DFT results

LaMnBi2 (P4/nmm), neutral Mn vacancy, Mn-rich by DFT-r2SCAN => formation energy -0.01 eV
UVO₅ (Pbcm) by r2SCAN+U => net magnetic moment 0.00 μB per atom
TlHg₂AlBr₄ (P1) by r2SCAN+rVV10 => energy above hull 73 meV/atom, cohesive energy 2.52 eV/atom, density 6.16 g/cm³, formation energy with spin-orbit coupling -0.792 eV/atom
BaSr₂Mn₂Si₄O₁₄ (C2) by r2SCAN+U => field gradient Vzz (Ba) 8.04 ×10²¹ V/m², field gradient's asymmetry (Ba) 0.44, quadrupole coupling size (Ba) 45.9 MHz, highest NQR line (Ba) 23.6 MHz, field gradient Vzz (Sr) -5.86 ×10²¹ V/m², field gradient's asymmetry (Sr) 0.41
Ba₂ZnBi₂ (Ibam), (110) face, outermost layer Ba, subsurface Bi, from the bulk band edges by DFT-HSE06 => surface electron affinity 2.06 eV
Y2Co4AlGe3 (P-4m2) by DFT-r2SCAN => mean Bader charge (Y) 1.73 e, mean Bader charge (Co) -0.77 e, mean Bader charge (Al) 1.55 e, mean Bader charge (Ge) -0.64 e
Sr₂CaAl₂Sb₄ (C2/m) by r2SCAN+rVV10 => elastic constant (C44) 17.8 GPa, elastic constant (C55) 18.2 GPa, elastic constant (C66) 20.0 GPa, elastic constant (C15) 1.0 GPa, elastic constant (C25) -4.0 GPa, elastic constant (C35) 1.5 GPa
Ba₂Pd₃PtIn₄ (P4̄m2) by DFT-r2SCAN => interband ε2 (3 eV) 6.6, interband ε2 (5 eV) 4.7
Hf₀.₁Zr₀.₉O₂ (Pbca), random alloy by DFT-r2SCAN => mixing energy 0.2 meV/atom, interaction parameter 0.005 eV per shared site, density 6.48 g/cm³, volume above Vegard's law 0.0 %
KZr₅N₅ (P4/nmm), (001) face by r2SCAN+rVV10 => surface energy 0.14 J/m²
Lu2MnTiO6 (P21/c) by DFT-HSE06 => volume 11.4 Å³ per atom
Pb₃SnSe₄ (C2/m), at 3 gigapascals by DFT-PBEsol => volume 26.5 Å³ per atom